Calculated properties

Y10Ta4O25 (Pm, #6) | r²SCAN | formation energy relative to the convex hull 47 meV atom⁻¹ | cohesive energy per atom 7.34 eV atom⁻¹ | ρ_calc 6.57 g/cm³ | formation energy per atom including spin-orbit coupling -3.644 eV atom⁻¹
BaCoTe2O8 (C2/m, #12) | r²SCAN+U | formation energy relative to the convex hull 159 meV atom⁻¹ | ρ_calc 4.91 g/cm³ | formation energy per atom including spin-orbit coupling -1.484 eV atom⁻¹
ScRh3B2 (P6/mmm, #191) | r²SCAN | formation energy relative to the convex hull 23 meV atom⁻¹ | cohesive energy per atom 6.16 eV atom⁻¹ | ρ_calc 8.28 g/cm³
Li6CuO4 (P42/nmc) | r²SCAN | formation energy relative to the convex hull 55 meV atom⁻¹ | cohesive energy per atom 3.98 eV atom⁻¹ | ρ_calc 2.90 g/cm³
RbTlPuF6 (P-31c, #163) | r²SCAN | formation energy relative to the convex hull 73 meV atom⁻¹ | cohesive energy per atom 4.50 eV atom⁻¹ | ρ_calc 5.76 g/cm³ | formation energy per atom including spin-orbit coupling -3.230 eV atom⁻¹
C7H7Ag2BrO8S (P-1, #2) | r²SCAN+rVV10 | formation energy relative to the convex hull 210 meV atom⁻¹ | cohesive energy per atom 4.62 eV atom⁻¹ | ρ_calc 3.13 g/cm³
silver titanyl phosphate (AgTiO(PO4)) (C2/c, #15) | r²SCAN | formation energy relative to the convex hull 27 meV atom⁻¹ | cohesive energy per atom 5.50 eV atom⁻¹ | ρ_calc 4.74 g/cm³
K4BeBi2 (R-3m, #166) | r²SCAN+rVV10 | formation energy relative to the convex hull 42 meV atom⁻¹ | cohesive energy per atom 2.19 eV atom⁻¹ | ρ_calc 3.34 g/cm³ | formation energy per atom including spin-orbit coupling -0.370 eV atom⁻¹